Simulation summary

Q: What does r²SCAN give for hexagonal Sc$_{2}$Ir$_{3}$Si [P6$_{3}$/mmc]?
A: The cell volume V (12 atoms) is 190.2 Å³.

Q: What does r²SCAN give for ZnSiSbAs [I212121]?
A: The cell volume (Z = 4) is 390.2 Å³.

Q: What does r²SCAN give for ZnGaGeN3 [P21]?
A: The cell volume V (24 atoms) is 272.4 Å³.

Task: estimate the PBE+U result for trigonal MgCuVF$_{6}$ [P-31c].
Answer: unit-cell volume 216.2 Å³ and number of formula units Z 2

Q: What does SevenNet-l3i5 (machine-learned potential) give for rock-salt ZnO [Fm-3m]?
A: The cell volume V (Z = 4) is 81.63 Å³ and the volume per atom is 10.20 Å³.

Q: What does PET-MAD-S 1.6 (machine-learned potential) give for tetragonal ZrHfSn [P4/nmm]?
A: The volume of the conventional unit cell is 136.6 Å³ and the number of atoms in the cell is 6.

Task: estimate the r²SCAN result for cubic CaGdAl$_{4}$ [F-43m].
Answer: unit cell volume (Z = 4) 498.0 Å³ and volume per atom 20.75 Å³

Q: What does LDA give for cubic LiCl [Pm-3m]?
A: The unit-cell volume is 32.06 Å³ and the number of formula units Z is 1.

Q: What does HSE06 give for orthorhombic In$_{5}$PAs$_{4}$ [Imm2]?
A: The cell volume is 556.7 Å³ and the number of formula units Z is 2.

Q: What does r²SCAN give for monoclinic NaCuVF$_{6}$ [Pc]?
A: The unit cell volume (Z = 2) is 234.2 Å³ and the volume per atom is 13.01 Å³.

Q: What does r²SCAN give for tetragonal Cs$_{2}$ClBr [P4/mmm]?
A: The cell volume V is 152.3 Å³ and the number of formula units Z is 1.

Task: estimate the r²SCAN result for hexagonal Ti$_{4}$C$_{3}$Sb [P6$_{3}$/mmc].
Answer: cell volume 198.9 Å³ and number of formula units Z 2

Q: What does r²SCAN give for tetragonal TaWNb$_{2}$Si$_{4}$P$_{4}$ [I4mm]?
A: The volume of the conventional unit cell is 357.7 Å³ and the number of atoms in the cell is 24.

Q: What does r²SCAN give for cubic Mn$_{3}$As$_{2}$ [Pn-3m]?
A: The unit-cell volume is 203.3 Å³, the number of formula units Z is 2 and the volume per atom is 20.33 Å³.

Q: What does r²SCAN+rVV10 give for trigonal NaCaBiO$_{3}$ [P3$_{1}$]?
A: The unit cell volume is 258.7 Å³ and the number of atoms in the cell is 18.

Q: What does BEEF-vdW give for theta-CuAl$_{2}$?
A: The conventional cell volume (12 atoms) is 179.8 Å³ and the volume per atom is 14.98 Å³.